Simulation summary

When Ti₃CsO₆ in #12 is calculated with GGA-PBEsol, the ρ_calc is 4.28 g/cm3, the energy above the convex hull of competing phases is -2 meV/atom and the D(E_F) is 0.43 per eV per atom.
We ran r2SCAN meta-GGA on Ca₃Sr₂Si₂N₆ in #12 and found that its ρ_calc is 3.68 g/cm3, its energy above the convex hull of competing phases is 32 meV/atom and its cohesive energy is 4.96 eV per atom.